Compound, Symmetry, Functional, Result
D03 YMg3, Fm-3m, r²SCAN, interband ε2 (3 eV) 13; interband ε2 (5 eV) 3.9
InZnEr, "P63/mmc, no. 194", r²SCAN, interband ε2 (3 eV) 14; interband ε2 (5 eV) 7.6
PdY, "Pnma, no. 62", r²SCAN, interband ε2 (3 eV) 8.6; interband ε2 (5 eV) 6.8
Al3Ho, "R-3m, no. 166", r²SCAN, interband ε2 (3 eV) 22; interband ε2 (5 eV) 7.7
Al2PdLi, "Fm-3m, no. 225", r²SCAN, interband ε2 (0.5 eV) 9.3; interband ε2 (0.75 eV) 8.4; interband ε2 (1 eV) 8.8; interband ε2 (1.25 eV) 5.6; interband ε2 (1.5 eV) 2.2; interband ε2 (2 eV) 2.0
ZrLaSb2, "R-3m, no. 166", r2SCAN+rVV10, interband ε2 (0.5 eV) 19; interband ε2 (0.75 eV) 13; interband ε2 (1 eV) 9.7; interband ε2 (1.25 eV) 10; interband ε2 (1.5 eV) 11; interband ε2 (2 eV) 12
Tl2HgS, "R3m, no. 160", r2SCAN+rVV10, interband ε2 (3 eV) 14; interband ε2 (5 eV) 5.8
BiSn2Ag, "P4/mmm, no. 123", r2SCAN+rVV10, interband ε2 (3 eV) 10; interband ε2 (5 eV) 3.2
shandite-type In2Ni3Se2, -, r²SCAN, interband ε2 (3 eV) 13; interband ε2 (5 eV) 7.5
ZnAgMg6, "I4/mmm, no. 139", r²SCAN, interband ε2 (0.5 eV) 79; interband ε2 (0.75 eV) 62; interband ε2 (1 eV) 74; interband ε2 (1.25 eV) 48; interband ε2 (1.5 eV) 36; interband ε2 (2 eV) 15
NiNdC2, "Amm2, no. 38", r²SCAN, interband ε2 (0.5 eV) 2.2; interband ε2 (0.75 eV) 3.1; interband ε2 (1 eV) 5.1; interband ε2 (1.25 eV) 7.9; interband ε2 (1.5 eV) 15; interband ε2 (2 eV) 12
FeCoGaSi, F-43m, r²SCAN, interband ε2 (3 eV) 9.8; interband ε2 (5 eV) 7.5
Pt2NbGa, P63/mmc, r²SCAN, interband ε2 (0.5 eV) 3.1; interband ε2 (0.75 eV) 11; interband ε2 (1 eV) 23; interband ε2 (1.25 eV) 22; interband ε2 (1.5 eV) 14; interband ε2 (2 eV) 25
Cu3NaF6, "Cmmm, no. 65", r2SCAN+U, interband ε2 (3 eV) 0.42; interband ε2 (5 eV) 0.53
ZnPdHf2, "P4/mmm, no. 123", r²SCAN, interband ε2 (3 eV) 11; interband ε2 (5 eV) 9.3
IrPt2, I4/mmm, r²SCAN, interband ε2 (3 eV) 13; interband ε2 (5 eV) 4.7
Ga3AuPd4Ba2, "P-4m2, no. 115", r²SCAN, interband ε2 (3 eV) 8.2; interband ε2 (5 eV) 4.9
BaN2, I4/mmm, r²SCAN, interband ε2 (3 eV) 0.77; interband ε2 (5 eV) 1.3
GaPd2Sm, "Pnma, no. 62", r²SCAN, interband ε2 (3 eV) 12; interband ε2 (5 eV) 6.1
HfWCr4, F-43m, r²SCAN, interband ε2 (3 eV) 23; interband ε2 (5 eV) 10
NbHfBa2N4, "P4mm, no. 99", r²SCAN, interband ε2 (3 eV) 1.6; interband ε2 (5 eV) 5.6
Co3RuIr4, P4/mmm, r²SCAN, interband ε2 (0.5 eV) 170; interband ε2 (0.75 eV) 113; interband ε2 (1 eV) 81; interband ε2 (1.25 eV) 66; interband ε2 (1.5 eV) 53; interband ε2 (2 eV) 39
Pd9CaSb2, "P4/mmm, no. 123", r²SCAN, interband ε2 (0.5 eV) 50; interband ε2 (0.75 eV) 55; interband ε2 (1 eV) 42; interband ε2 (1.25 eV) 40; interband ε2 (1.5 eV) 39; interband ε2 (2 eV) 25
Cr2Mo3V7, "I4/mmm, no. 139", r²SCAN, interband ε2 (0.5 eV) 112; interband ε2 (0.75 eV) 53; interband ε2 (1 eV) 42; interband ε2 (1.25 eV) 30; interband ε2 (1.5 eV) 27; interband ε2 (2 eV) 29
Cu2ZnGeTe4, I-42m, r2SCAN+rVV10, interband ε2 (3 eV) 9.4; interband ε2 (5 eV) 9.7
Re3Ge7, "Cmcm, no. 63", r²SCAN, interband ε2 (3 eV) 21; interband ε2 (5 eV) 23
GaIn5Pd6, "Cmmm, no. 65", r²SCAN, interband ε2 (3 eV) 9.1; interband ε2 (5 eV) 7.2
Ga3Pd2Ba, "Cmcm, no. 63", r²SCAN, interband ε2 (0.5 eV) 68; interband ε2 (0.75 eV) 44; interband ε2 (1 eV) 24; interband ε2 (1.25 eV) 21; interband ε2 (1.5 eV) 24; interband ε2 (2 eV) 19
β1-AlCu3, "Fm-3m, no. 225", r²SCAN, interband ε2 (3 eV) 13; interband ε2 (5 eV) 6.0
IrRhO4, "Cmmm, no. 65", r²SCAN, interband ε2 (3 eV) 7.8; interband ε2 (5 eV) 4.1
Co7Rh, P-6m2, r²SCAN, interband ε2 (3 eV) 16; interband ε2 (5 eV) 5.3
Ni3SrGe2, "P63/mmc, no. 194", r²SCAN, interband ε2 (0.5 eV) 28; interband ε2 (0.75 eV) 18; interband ε2 (1 eV) 16; interband ε2 (1.25 eV) 13; interband ε2 (1.5 eV) 13; interband ε2 (2 eV) 9.8